DFT results

LaAl$_4$Si$_3$ (space group P$\bar{3}$m1, #164)
functional: r2SCAN
cell volume (Z = 2): 355.2 Å³

InBBi$_2$ (space group R3m, #160)
functional: LDA
unit cell volume (hexagonal axes): 310.6 Å³
number of atoms in the cell: 12

GaAl2P2As (space group P3m1)
functional: r2SCAN
volume of the unit cell (Z = 1): 127.1 Å³

Cd$_2$Zn$_4$Se$_4$STe (space group P1, #1)
functional: r2SCAN
cell volume (12 atoms): 300.1 Å³

ScTiSbO$_6$ (space group P321, #150)
functional: r2SCAN+rVV10
unit cell volume: 300.5 Å³
number of formula units Z: 3
volume per atom: 11.13 Å³

K2Hg3Sn2S8 (space group Aea2)
functional: r2SCAN
cell volume: 1696 Å³
number of atoms in the cell: 60

Rb$_2$NaAlO$_3$ (space group C2/m, #12)
functional: r2SCAN+rVV10
unit cell volume: 474.0 Å³
number of atoms in the cell: 28
volume per atom: 16.93 Å³

HgCu$_5$ (space group P$\bar{6}$2m, #189)
functional: TM
unit cell volume: 76.80 Å³
number of atoms in the cell: 6

YPd$_2$Sn$_2$ (space group I4/mmm, #139)
functional: r2SCAN
volume of the conventional unit cell: 219.9 Å³
number of atoms in the cell: 10

La$_2$Rh$_4$Sb$_3$ (space group Cmce, #64)
functional: r2SCAN
volume of the unit cell (36 atoms): 742.7 Å³

Be$_3$MnAu$_3$Hg (space group R3, #146)
functional: PBEsol
cell volume V (hexagonal axes): 335.6 Å³
number of formula units Z: 3
volume per atom: 13.98 Å³

Si4B4O7N4H2 (space group Pm)
functional: r2SCAN
unit cell volume (21 atoms): 296.1 Å³

Zr$_8$Zn$_4$In$_3$Ga (space group Immm, #71)
functional: MACE-MPA-0 (machine-learned potential)
unit cell volume (32 atoms): 638.7 Å³

K6ZnSe4 (space group P63mc)
functional: PET-OMat-S (machine-learned potential)
volume of the conventional unit cell: 734.4 Å³
number of formula units Z: 2

α-quartz GeO$_2$
functional: PBE
unit cell volume: 127.6 Å³
number of formula units Z: 3

Co2Cu3 (space group R-3m)
functional: PBEsol
unit-cell volume (hexagonal axes, Z = 3): 164.1 Å³

Li$_5$Cl$_4$F (space group R$\bar{3}$m, #166)
functional: HSE06
cell volume V (hexagonal axes, Z = 3): 448.7 Å³
volume per atom: 14.96 Å³

Ag$_2$HgSiO$_4$ (space group Fmm2, #42)
functional: r2SCAN+rVV10
cell volume: 451.5 Å³
number of formula units Z: 4
volume per atom: 14.11 Å³

NaAuS$_3$ (space group C2/c, #15)
functional: HSEsol
cell volume: 472.4 Å³
number of atoms in the cell: 20
volume per atom: 23.62 Å³

Ru$_2$In$_3$Pb (space group Pmmm, #47)
functional: PBEsol
unit cell volume (6 atoms): 127.9 Å³
volume per atom: 21.31 Å³

MoPt$_4$ (space group I4/m, #87)
functional: r2SCAN
volume of the conventional unit cell (Z = 2): 151.9 Å³

Li2AgAl (space group F-43m)
functional: LDA
volume of the unit cell (16 atoms): 232.7 Å³
volume per atom: 14.54 Å³

Co$_2$NiGe$_2$ (space group R3m, #160)
functional: MACE-MPA-0 (machine-learned potential)
unit-cell volume (hexagonal axes, 15 atoms): 179.8 Å³

MoIrSi (space group F$\bar{4}$3m, #216)
functional: LDA
unit cell volume (12 atoms): 191.6 Å³
volume per atom: 15.96 Å³

GaAlSb$_2$S$_6$ (space group R3m, #160)
functional: LDA
volume of the unit cell (hexagonal axes): 608.7 Å³
number of formula units Z: 3

Cs2LiGaCl6 (space group P-3m1)
functional: PBEsol
volume of the unit cell (10 atoms): 267.2 Å³

LaBN$_2$ (space group R$\bar{3}$m, #166)
functional: r2SCAN
conventional cell volume (hexagonal axes, 12 atoms): 201.6 Å³
volume per atom: 16.80 Å³

VMo$_3$ (space group Immm, #71)
functional: PBEsol
unit cell volume: 117.6 Å³
number of atoms in the cell: 8
volume per atom: 14.70 Å³

Rb3CuO2F2 (space group Cmcm)
functional: r2SCAN+rVV10
unit cell volume: 624.3 Å³
number of atoms in the cell: 32

ZnGeN2 (space group R3m)
functional: PBEsol
cell volume V (hexagonal axes): 138.6 Å³
number of atoms in the cell: 12
volume per atom: 11.55 Å³

NaTlCdS2 (space group C2/m)
functional: LDA
cell volume V (Z = 4): 480.9 Å³
volume per atom: 24.04 Å³

C$_5$H$_7$Cl$_2$N$_5$ (space group Pnma, #62)
functional: r2SCAN+D3(BJ)
unit cell volume (Z = 4): 805.8 Å³